r2SCAN+U run on Ge2O6Sn [#136] finished: unit-cell volume = 183.4 Å³, number of atoms in the cell = 18
vdW-DF3-opt2 run on MoZn3 [#123] finished: cell volume V = 56.83 Å³, number of atoms in the cell = 4, volume per atom = 14.21 Å³
MACE-MPA-0+D3(BJ) (machine-learned potential) run on BaCaHf2O6 [#121] finished: volume of the unit cell = 275.1 Å³, number of atoms in the cell = 20
r2SCAN+rVV10 run on Ba2O10 [#12] finished: unit-cell volume (24 atoms) = 366.2 Å³